[r²SCAN] CaY2PtAs3 (P63/mmc): mean atomic volume = 23.6 Å³ per atom
[GGA-PBE] MgCdZnO3 (Imm2), under uniaxial strain of +3% in the [100] direction, other dimensions fixed: lowest ω_opt(Γ) (< 0 if imaginary) = 82.97 cm^-1
[GGA-PBEsol] otavite (CdCO3), at p = 12 GPa: unit-cell edge length a = 4.925 Å, lattice parameter c = 14.81 Å, density = 5.524 g/cm^3, average nearest-neighbor distance = 1.472 Å, minimum first-shell distance around Cd = 2.220 Å, maximum distance from Cd to its first-shell neighbors = 2.220 Å; vs experiment: CdCO3 (G0_1 type, R-3c) at ambient pressure: a = 4.96, c = 16.33 Å; CdCO3 (hexagonal, R-3c) at ambient pressure: density 5.026 g/cm³
[r2SCAN, of the electrons alone, at long wavelengths] GaSb-I: refractive index anisotropy (Δn) = 0.000, optical refractive index = 3.895; vs experiment: refractive index 3.8 (at 2200 nm)